First-principles data

We ran DFT-r2SCAN on Y$_{2}$FeIrAl$_{4}$ (space group #38) and found that its convex hull distance ΔE$_{hull}$ is 87 meV/atom, its crystal binding energy relative to isolated atoms is 4.92 eV per atom, its electronic density of states at the Fermi level N(E$_{F}$) is 0.60 per eV per atom, its unrenormalised electronic heat capacity coefficient is 11.36 mJ/(mol K²), its density ρ is 5.92 g/cc and its DFT+SOC formation energy is -0.621 eV per atom.
We ran DFT-r2SCAN on LiSbO3 (space group Pnna) and found that its vibrational contribution to the entropy at 50 K is 3.5 J/(mol K), its vibrational contribution to the entropy at 100 K is 16.5 J/(mol K), its vibrational contribution to the entropy at 200 K is 50.0 J/(mol K), its vibrational contribution to the entropy at 298 K is 82.0 J/(mol K), its vibrational contribution to the entropy at 600 K is 155.0 J/(mol K) and its vibrational contribution to the entropy at 1000 K is 215.0 J/(mol K).